Computed values

| formula | space group | system | theory | remark | result |
|---|---|---|---|---|---|
| monoclinic Ti6Ir5Ge | C2/m | - | r²SCAN | - | NN Ti–Ir separation 2.62 Å; NN Ti–Ge separation 2.70 Å |
| amorphous silicon-nitrogen-oxygen (36.4 at.% Si, 18.2 at.% N and 45.5 at.% O) | - | Si-site Ge, mean across sites | HSE | this method missed its lab check in oxides; a learned potential made the glass; HSE06 spreads holes too much in silica; often inside a band | ε_vert(-1→-2) − E_VBM 5.68 eV; vertical trap depth below the conduction band edge for q = -1 → -2 -0.14 eV |
| orthorhombic YbCu2 | Imma | - | r²SCAN | - | bulk modulus B 78 GPa |
| Sc6Co5 | Immm | - | r²SCAN | - | elastic constant C44 30.6 GPa; elastic constant C55 69.1 GPa; elastic constant C66 31.9 GPa |
| orthorhombic silver gallium disulfide | - | Ag-on-Ga antisite | r²SCAN with HSE06 band edges | - | trap level Et − Ev (2-/-) 1.53 eV; trap depth Ec − Et (2-/-) 0.85 eV |
| monoclinic Ca2PdCu | P21/m | (100) slab, terminated by 2 Ca over PdCu | r²SCAN | - | surface energy 0.5 J m⁻² |
| monoclinic Cd3Zn5Br16 | C2 | (101) slab | r²SCAN+rVV10 | perhaps lowered by a distortion | surface energy 0.3 J m⁻² |
| tetragonal Zr3HfCN3 | P4mm | - | MACE-MPA-0 (machine-learned potential) | - | arithmetic mean of the Voigt and Reuss shear moduli 154.5 GPa; VRH Young's modulus 386.7 GPa; elastic tensor component C11 458.1 GPa; elastic tensor component C12 178.2 GPa; elastic tensor component C13 134.8 GPa; elastic tensor component C33 520.5 GPa |
| triclinic SnSb2Se5 | P1 | - | HSE | - | theoretical E_gap 2.1 eV |
| orthorhombic CoUS3 | Pnma | - | PBEsol+U | - | highest polar LO phonon frequency 372 cm^-1 |
| monoclinic Ba5Pt5Zn2 | C2/m | - | r²SCAN | - | (ρλ)_max (worst transport axis) 85.9 ×10⁻¹⁶ Ω m² |
| Ca7Pd2Au2 | Imm2 | - | r²SCAN | - | mass per unit volume 4.83 g/cm3; E_hull (compound itself excluded from the hull) 19 meV atom⁻¹; E_coh per atom 3.31 eV/atom; electronic density of states at the Fermi level N(EF) 0.45 per eV per atom |
| MgNb2O6 | P21/c | - | r²SCAN | - | bulk modulus B 115 GPa |
| monoclinic C6H2Cl2Te4 | P21/c | - | rVV10 | doubtful | density of states within about 0.4 eV of the Fermi energy 0.110 states/eV per atom |
| Sc3Zr | Imm2 | - | r²SCAN | - | rigidity modulus 38.5 GPa; E 96.5 GPa; Poisson's ratio 0.25; mass per unit volume 3.86 g/cm3; hydrostatic bulk modulus 65.0 GPa; AU 0.01 |
| hexagonal Sc3Zr3IrTe2 | P-62m | - | r²SCAN | - | NN Sc–Ir separation 2.64 Å; NN Sc–Te separation 3.00 Å; NN Zr–Te separation 3.01 Å |